* ScZr3Sn2 (P-4m2): DFT (r2SCAN) volume of the conventional unit cell 138.5 Å³, number of formula units Z 1
* ScRh₃ (No. 221): DFT (r2SCAN) volume of the conventional unit cell 59.12 Å³, number of formula units Z 1
* HfZrPd₂Ge₂ (No. 31): HISS+SOC unit-cell volume 201.2 Å³, number of formula units Z 2
* SrPtSb (P-6m2): r²SCAN+rVV10 cell volume (3 atoms) 79.62 Å³, volume per atom 26.54 Å³
* MgZn₃Ge₂Si₂N₈ (No. 1): DFT (PBEsol) volume of the conventional unit cell 174.2 Å³, number of atoms in the cell 16
* LaLu₃S₄F₄ (No. 44): r²SCAN-L cell volume 404.1 Å³, number of formula units Z 2
* Pd2AgAs (Fm-3m): HISS unit cell volume (Z = 4) 251.3 Å³
* In₄GaP₂Sb₃ (No. 160): hybrid DFT (HSE06) cell volume V (hexagonal axes) 897.4 Å³, number of formula units Z 3